crystal & symmetry & functional & r2SCAN superconducting coherence length in the clean limit, including any spin-orbit correction [nm] & r2SCAN λ⟨ω²⟩ with spin-orbit correction where applied [meV²] & r2SCAN logarithmically averaged phonon energy ħω_log, with the spin-orbit coupling correction if any [meV] \\
\hline
La$_3$OSn & Pm-3m & Eliashberg theory (on r2SCAN's linear response, with PBEsol's spin-orbit correction) & 84 & 192 & 11.1 \\